| compound | symmetry | system | functional | remark | result |
|---|---|---|---|---|---|
| YbPo | Fm-3m | hole carriers | HSE06 + spin-orbit coupling | - | Seebeck coefficient S at T = 600 K and doping concentration 1e+18 cm⁻³ 324 uV/K; Seebeck coefficient S at T = 600 K and doping concentration 1e+19 cm⁻³ 280 uV/K |
| Ti2GeO6 | Ibam | n-type conduction | HSE06 + spin-orbit coupling | - | Seebeck coefficient S at T = 600 K and doping concentration 1e+18 cm⁻³ -746 uV/K; Seebeck coefficient S at T = 600 K and doping concentration 1e+19 cm⁻³ -548 uV/K; Seebeck coefficient S at T = 600 K and doping concentration 1e+20 cm⁻³ -353 uV/K; Seebeck coefficient S at T = 600 K and doping concentration 1e+21 cm⁻³ -181 uV/K |
| Li2PtH2 | Immm | n-type conduction | r2SCAN + spin-orbit coupling | The undoped crystal's own electrons and holes change the coefficient by 10 μV/K or more up to 10²¹ per cm³ at 300 K, up to 10²¹ at 600 K and up to 10²¹ at 900 K, and the second set's often at heavier doping and lower temperature too. Those values, of which some even have their sign reversed, hang on the overlap, and on giving electrons and holes the same relaxation time. r2SCAN can close a real gap. HSE06 gives these bands no gap | Seebeck coefficient S at T = 600 K and doping concentration 1e+18 cm⁻³ 12 uV/K; Seebeck coefficient S at T = 600 K and doping concentration 1e+19 cm⁻³ 12 uV/K; Seebeck coefficient S at T = 600 K and doping concentration 1e+20 cm⁻³ 12 uV/K; Seebeck coefficient S at T = 600 K and doping concentration 1e+21 cm⁻³ 14 uV/K |
| BiSbF8 | P2_1/m | hole carriers | r2SCAN + spin-orbit coupling | The holes are so heavy that they may hop rather than move in bands, which the calculation assumes | Seebeck coefficient S at T = 600 K and doping concentration 1e+18 cm⁻³ 781 uV/K; Seebeck coefficient S at T = 600 K and doping concentration 1e+19 cm⁻³ 583 uV/K; Seebeck coefficient S at T = 600 K and doping concentration 1e+20 cm⁻³ 384 uV/K; Seebeck coefficient S at T = 600 K and doping concentration 1e+21 cm⁻³ 186 uV/K |
| BaSr2(PO4)2 | R-3m | n-type conduction | r2SCAN + spin-orbit coupling | - | Seebeck coefficient S at T = 600 K and doping concentration 1e+18 cm⁻³ -700 uV/K; Seebeck coefficient S at T = 600 K and doping concentration 1e+19 cm⁻³ -501 uV/K; Seebeck coefficient S at T = 600 K and doping concentration 1e+20 cm⁻³ -304 uV/K; Seebeck coefficient S at T = 600 K and doping concentration 1e+21 cm⁻³ -116 uV/K |
| ZnGeAsP | I2_12_12_1 | n-type conduction | r2SCAN + spin-orbit coupling | - | Seebeck coefficient S at T = 600 K and doping concentration 1e+18 cm⁻³ -591 uV/K; Seebeck coefficient S at T = 600 K and doping concentration 1e+19 cm⁻³ -396 uV/K; Seebeck coefficient S at T = 600 K and doping concentration 1e+20 cm⁻³ -220 uV/K; Seebeck coefficient S at T = 600 K and doping concentration 1e+21 cm⁻³ -93 uV/K |
| baryte (barium sulfate) | - | hole carriers | r2SCAN + spin-orbit coupling | The holes are so heavy that they may hop rather than move in bands, which the calculation assumes | Seebeck coefficient S at T = 600 K and doping concentration 1e+18 cm⁻³ 865 uV/K; Seebeck coefficient S at T = 600 K and doping concentration 1e+19 cm⁻³ 667 uV/K; Seebeck coefficient S at T = 600 K and doping concentration 1e+20 cm⁻³ 469 uV/K; Seebeck coefficient S at T = 600 K and doping concentration 1e+21 cm⁻³ 274 uV/K |
| Ca4Cu3Zn2P5 | P6_3/mmc | hole carriers | r2SCAN + spin-orbit coupling | The undoped crystal's own electrons and holes change the coefficient by 10 μV/K or more up to 10¹⁹ per cm³ at 300 K, up to 10¹⁹ at 600 K and up to 10²⁰ at 900 K, and the second set's often at heavier doping and lower temperature too. Those values hang on the gap, and on giving electrons and holes the same relaxation time. r2SCAN usually makes a gap too narrow. HSE06 gives these bands a gap of 0.59 eV | Seebeck coefficient S at T = 600 K and doping concentration 1e+18 cm⁻³ 69 uV/K; Seebeck coefficient S at T = 600 K and doping concentration 1e+19 cm⁻³ 90 uV/K; Seebeck coefficient S at T = 600 K and doping concentration 1e+20 cm⁻³ 99 uV/K |
| Ca2AsI | R-3m | hole carriers | r2SCAN + spin-orbit coupling | - | Seebeck coefficient S at T = 600 K and doping concentration 1e+18 cm⁻³ 658 uV/K; Seebeck coefficient S at T = 600 K and doping concentration 1e+19 cm⁻³ 461 uV/K; Seebeck coefficient S at T = 600 K and doping concentration 1e+20 cm⁻³ 280 uV/K; Seebeck coefficient S at T = 600 K and doping concentration 1e+21 cm⁻³ 159 uV/K |
| AgBi2Se3Cl | P2_1/m | n-type conduction | HSE06 + spin-orbit coupling | - | Seebeck coefficient S at T = 600 K and doping concentration 1e+18 cm⁻³ -531 uV/K; Seebeck coefficient S at T = 600 K and doping concentration 1e+19 cm⁻³ -340 uV/K; Seebeck coefficient S at T = 600 K and doping concentration 1e+20 cm⁻³ -182 uV/K; Seebeck coefficient S at T = 600 K and doping concentration 1e+21 cm⁻³ -54 uV/K |
| Bi2O2Se | I4/mmm | holes | r2SCAN + spin-orbit coupling | The undoped crystal's own electrons and holes change the coefficient by 10 μV/K or more up to 10¹⁸ per cm³ at 600 K and up to 10¹⁹ at 900 K, and the second set's often at heavier doping and lower temperature too. Those values, of which some even have their sign reversed, hang on the gap, and on giving electrons and holes the same relaxation time. r2SCAN usually makes a gap too narrow. HSE06 gives these bands a gap of 0.82 eV | Seebeck coefficient S at T = 600 K and doping concentration 1e+18 cm⁻³ 510 uV/K; Seebeck coefficient S at T = 600 K and doping concentration 1e+19 cm⁻³ 525 uV/K; Seebeck coefficient S at T = 600 K and doping concentration 1e+20 cm⁻³ 332 uV/K; Seebeck coefficient S at T = 600 K and doping concentration 1e+21 cm⁻³ 163 uV/K |
| KLi3PbO4 | P-1 | electrons | r2SCAN + spin-orbit coupling | - | Seebeck coefficient S at T = 600 K and doping concentration 1e+18 cm⁻³ -504 uV/K; Seebeck coefficient S at T = 600 K and doping concentration 1e+19 cm⁻³ -308 uV/K; Seebeck coefficient S at T = 600 K and doping concentration 1e+20 cm⁻³ -134 uV/K; Seebeck coefficient S at T = 600 K and doping concentration 1e+21 cm⁻³ -37 uV/K |